DFT results

Q: What does PET-OMAD-S (machine-learned potential) give for C2LiMo (space group #166)?
A: The unit-cell volume (hexagonal axes) is 121.7 Å³ and the number of formula units Z is 3.